Computed values

At the r2SCAN+U level, O<sub>3</sub>SrV (No. 2) shows a magnetic moment of 0.00 μB per formula unit.

At the DFT-r2SCAN level, Ga3WN5 (R3m) shows a magnetic moment of 0.00 μB per formula unit.

According to DFT-HSE06, CeRh<sub>3</sub> (No. 221) has a magnetic moment of 0.00 μB per formula unit.

At the r2SCAN+U level, LaO<sub>6</sub>Ti<sub>3</sub> (No. 193) shows a magnetic moment of 0.00 μB per formula unit.

According to DFT-r2SCAN, Nb3V3Si2 (R32) has a magnetic moment of 2.03 μB per formula unit.

According to HSE06+D3, F<sub>24</sub>OsP<sub>8</sub>Pt (No. 160) has a magnetic moment of 0.00 μB per formula unit.

At the DFT-PBE level, As<sub>2</sub>Cr<sub>2</sub>I<sub>2</sub>V (No. 12) (remark: another spin order may be lower) shows a magnetic moment of 9.00 μB per formula unit.

At the r2SCAN+U level, BaCuFeGdO<sub>5</sub> (No. 99) shows a magnetic moment of 0.00 μB per formula unit.

According to r2SCAN+rVV10, Co4AgCu3 (I4/mmm) (remark: another spin order may be lower) has a magnetic moment of 7.43 μB per formula unit.

According to DFT-r2SCAN, CoCuF<sub>6</sub> (No. 34) has a magnetic moment of 0.00 μB per formula unit.

At the DFT-PBE level, Heusler MnFe2Al (Fm-3m) (remark: not the ground state) shows a magnetic moment of 2.02 μB per formula unit.

At the r2SCAN0 level, O<sub>32</sub>Si<sub>7</sub>Sr<sub>16</sub>W (No. 1) shows a magnetic moment of 2.00 μB per formula unit.

At the DFT-r2SCAN level, CuS<sub>6</sub>Ta<sub>3</sub> (No. 182) shows a magnetic moment of 0.00 μB per formula unit.

According to DFT-r2SCAN, Al<sub>2</sub>CoFeRh<sub>2</sub>Ti<sub>2</sub> (No. 115) has a magnetic moment of 0.00 μB per formula unit.

At the DFT-r2SCAN level, La<sub>5</sub>PdSe<sub>4</sub> (No. 139) shows a magnetic moment of 0.00 μB per formula unit.

According to DFT-r2SCAN, Al<sub>2</sub>Au<sub>2</sub>Th (No. 129) has a magnetic moment of 0.00 μB per formula unit.